r²SCAN gives La2InGaO6 [P21/c] an average electron effective mass of 0.52 m_0.
PBEsol+DMFT at 600 K predicts that Cs₂V₅O₁₃ [I4mm] has a magnetic-ion contribution to the states at the poorer edge of the DMFT gap (0 if there is no gap or a wide band sets it) of 6 %.
PET-OMat-S+D3(BJ) (machine-learned potential) predicts that Bi₄Sb₂Se₉ [Cm] (remark: without LO-TO splitting) has a highest optical phonon frequency at Γ of 190 1/cm.
r²SCAN+U predicts that Ta₂VO₆ [C2/m] (at 300 K) has a median heat-carrier MFP of 26 nm, a median group velocity v_g of the heat carriers of 2.8 km/s and a median relaxation time τ of the heat carriers of 8.1 ps.